Computed values

Within SevenNet-l3i5 (machine-learned potential), SnPbCd2SeTe3 in Pm is found to have a unit-cell volume (Z = 1) of 278.9 Å³ and a volume per atom of 34.87 Å³.

Within DFT-PBEsol, NbReGe4 in C2/m is found to have a conventional cell volume of 181.6 Å³ and a number of formula units Z of 2.

Within r2SCAN+rVV10, orthorhombic MoO8V2 in #35 is found to have a volume of the conventional unit cell (Z = 2) of 283.1 Å³.

Within DFT-r2SCAN, tetragonal AlNaO2 in #122 is found to have a conventional cell volume of 193.4 Å³, a number of formula units Z of 4 and a volume per atom of 12.09 Å³.

trigonal Ac2Br2Si in #164 was studied in r2SCAN+D3(BJ), where its cell volume (Z = 1) equals 181.9 Å³ and its volume per atom equals 36.38 Å³.

Within DFT-HSE06, monoclinic Cd2Cs2Po2S in #12 is found to have a conventional cell volume of 564.9 Å³, a number of formula units Z of 2 and a volume per atom of 40.35 Å³.

EuB6 in Pm-3m was studied in vdW-DF-cx, where its cell volume equals 71.19 Å³ and its number of atoms in the cell equals 7.

ZnInAsTe in Pmn21 was studied in DFT-r2SCAN, where its unit cell volume (Z = 2) equals 228.4 Å³ and its volume per atom equals 28.55 Å³.

Within rigid-ion Morse (force field), trigonal Ba2O9Sn3Sr in #164 is found to have a unit cell volume (15 atoms) of 207.8 Å³.

Within DFT-PBE, tetragonal LiO6SbZr2 in #123 is found to have a unit cell volume of 139.5 Å³ and a number of atoms in the cell of 10.

Mg3CdSe2Te2 in R3m was studied in PET-MAD-S 1.6 (machine-learned potential), where its cell volume (hexagonal axes, 24 atoms) equals 730.7 Å³ and its volume per atom equals 30.45 Å³.

hexagonal Ge2Zr in #180 was studied in DFT-PBEsol, where its cell volume V equals 158.9 Å³, its number of formula units Z equals 3 and its volume per atom equals 17.66 Å³.

Within DFT-PBEsol, Cd2Zn4S5Se in R3m is found to have a conventional cell volume (hexagonal axes, 36 atoms) of 773.3 Å³.

cubic MgPtScZn in #216 was studied in optPBE-vdW, where its unit cell volume (16 atoms) equals 279.0 Å³ and its volume per atom equals 17.43 Å³.

Within DFT-r2SCAN, GaZrTe in P4/nmm is found to have a unit cell volume of 132.0 Å³, a number of formula units Z of 2 and a volume per atom of 22.00 Å³.

Within rev-vdW-DF2, orthorhombic BaO8SeV2 in #62 is found to have a unit-cell volume (48 atoms) of 675.8 Å³ and a volume per atom of 14.08 Å³.

Cu2CdGeTe4 in Ama2 was studied in DFT-PBEsol, where its cell volume V equals 897.8 Å³ and its number of formula units Z equals 4.

Within vdW-DF2, cubic F6KRbZn2 in #225 is found to have a cell volume (40 atoms) of 595.8 Å³.

Within DFT-HSE06, tetragonal MoO6Sr2Ta in #87 is found to have a cell volume V (Z = 2) of 259.6 Å³.

Within DFT (LDA), monoclinic BrCl9I2Li12 in #12 is found to have a cell volume V (Z = 2) of 838.3 Å³.

Within DFT-r2SCAN, rhombohedral AgMg4Rh3 in #166 is found to have a unit cell volume (hexagonal axes, 24 atoms) of 367.7 Å³ and a volume per atom of 15.32 Å³.

trigonal AlGaN2 in #156 was studied in DFT-PBE, where its cell volume V equals 44.89 Å³, its number of atoms in the cell equals 4 and its volume per atom equals 11.22 Å³.

rhombohedral CN2Zn in #166 was studied in DFT-r2SCAN, where its conventional cell volume (hexagonal axes, Z = 3) equals 127.5 Å³.

Within r2SCAN+rVV10, monoclinic Ga2InSe4 in #9 is found to have a unit cell volume (Z = 8) of 1522 Å³.

Ta4Pt5Zn in P4/mmm was studied in DFT-r2SCAN, where its cell volume V (10 atoms) equals 157.4 Å³ and its volume per atom equals 15.74 Å³.

Within DFT-PBEsol, tetragonal Hg4SSe2Te in #99 is found to have a cell volume of 188.7 Å³, a number of atoms in the cell of 8 and a volume per atom of 23.58 Å³.

cubic AlNb6Sb in #200 was studied in DFT-PBEsol, where its volume of the unit cell (8 atoms) equals 139.9 Å³ and its volume per atom equals 17.49 Å³.

Within DFT-HSE06, cubic AgPdY2 in #225 is found to have a unit cell volume of 364.1 Å³ and a number of formula units Z of 4.

Within r2SCAN0, orthorhombic Ag7Bi8CsF32 in #71 is found to have a unit cell volume (96 atoms) of 1489 Å³.

monoclinic MgO6SbV in #8 was studied in PET-OMAD-S (machine-learned potential), where its conventional cell volume equals 210.4 Å³ and its number of formula units Z equals 2.

hexagonal AlTi6Zn in #187 was studied in DFT-r2SCAN, where its cell volume V equals 131.7 Å³, its number of atoms in the cell equals 8 and its volume per atom equals 16.46 Å³.

SrCrO4 in P21/c was studied in DFT-r2SCAN, where its unit cell volume (Z = 4) equals 343.7 Å³ and its volume per atom equals 14.32 Å³.